Simulation summary

We ran PET-OMAD-S (machine-learned potential) on Ge4SSeTe2 (space group Cmmm) and found that its lowest optical phonon frequency at Γ (imaginary shown as negative) is -130.5 cm-1.
We ran HSE06 + spin-orbit coupling on n-type carriers in potassium sodium gallium arsenide K2NaGaAs2 (space group Ibam) and found that its 900 K Seebeck coefficient when doped to 1e+18 carriers per cubic centimeter is -574 μV/K, its 900 K Seebeck coefficient when doped to 1e+19 carriers per cubic centimeter is -387 μV/K, its 900 K Seebeck coefficient when doped to 1e+20 carriers per cubic centimeter is -246 μV/K and its 900 K Seebeck coefficient when doped to 1e+21 carriers per cubic centimeter is -133 μV/K.
When fluoborite (Mg3BO3F3) is calculated with DFT-r2SCAN (remark: without LO-TO splitting), the highest-frequency Γ mode without LO–TO splitting is 1354 cm-1.
When intermetallic La2IrSn3 (space group Cm) is calculated with DFT-r2SCAN, the volume-specific absorption cross-section σ_abs/V of a small sphere in H₂O (400–700 nm) is 15 μm²/μm³ and the volume-specific absorption cross-section σ_abs/V of a small sphere in H₂O (700–1350 nm) is 4.7 μm²/μm³.
We ran DFT-PBEsol on intermetallic TaW2Mo (space group C2/m) and found that its electronic density of states near the Fermi level (within about 0.2 eV) is 0.367 states/eV per atom, its ⟨vF⟩ is 7.715 10⁵ m/s, its Hill-averaged shear modulus GH is 128.8 GPa, its Young's modulus E in the Hill approximation is 335.7 GPa, its isotropically averaged Drude plasma energy is 6.860 eV and its ⟨ρλ⟩ (orientational average) is 9.993 10⁻¹⁶ Ω m².
We ran r2SCAN + spin-orbit coupling on mobile holes (h⁺) in Bi4Se3S3 (space group Pmc2_1) (remark: The undoped crystal's own electrons and holes change the coefficient by 10 μV/K or more up to 10¹⁹ per cm³ at 900 K, and the second set's often at heavier doping and lower temperature too. Those values hang on the gap, and on giving electrons and holes the same relaxation time. r2SCAN usually makes a gap too narrow. HSE06 gives these bands a gap of 1.11 eV) and found that its (PF/τ)_max (300 K) is 5.0 ×10¹⁰ W/(m K² s), its (PF/τ)_max (600 K) is 11 ×10¹⁰ W/(m K² s) and its (PF/τ)_max (900 K) is 20 ×10¹⁰ W/(m K² s).
When Zr3Ir2In3 (space group P-62m) is calculated with DFT-r2SCAN, the Zr 4d PDOS at EF (states/eV/Zr atom) is 0.34, the Ir 5d PDOS at EF (states/eV/Ir atom) is 0.35, the In 5s PDOS at EF (states/eV/In atom) is 0.019 and the In 5p PDOS at EF (states/eV/In atom) is 0.15.
When γ′-AlPt3 is calculated with DFT-PBEsol, the electronic density of states near the Fermi level (within about 0.4 eV) is 0.578 states/eV per atom, the Hill-averaged shear modulus GH is 107.2 GPa, the Young's modulus E in the Hill approximation is 281.9 GPa, the elastic constant C11 is 362.5 GPa, the elastic constant C12 is 200.4 GPa and the elastic constant C44 is 129.2 GPa.
We ran DFT-r2SCAN on Y3Ir3In2Sn (space group Amm2) and found that its electric field gradient (EFG) Vzz at indium nuclei is -3.29 ×10²¹ V/m², its ηQ(In) is 0.75, its In quadrupolar coupling constant CQ (absolute value) is 61.4 MHz, its highest zero-field quadrupole resonance frequency of the In nuclei is 9.76 MHz and its electric field gradient (EFG) Vzz at tin nuclei is 1.48 ×10²¹ V/m².
We ran DFT-r2SCAN on Ir2Rh2FeY2B4 (space group Fmmm) and found that its unscreened Drude plasma frequency ħω_p is 2.84 eV, its minimum unscreened plasma energy over polarizations is 2.69 eV, its lowest plasmon energy is 17.81 eV, its solar absorptance at zero transmittance is 47 %, its visible light transmittance of a 10 nm film is 19 % and its hyperbolic bandwidth is 0.00 eV.
We ran r2SCAN with HSE06 band edges on interstitial Mg in post-perovskite MgGeO3 (space group Cmcm) (in the growth that favours it most) and found that its E_form (EF at midgap) is 4.35 eV.
When intermetallic LaAu2ZnGa2 (space group P-3m1) is calculated with DFT-r2SCAN, the density of states at the Fermi level with spin-orbit coupling is 0.44 per eV per atom.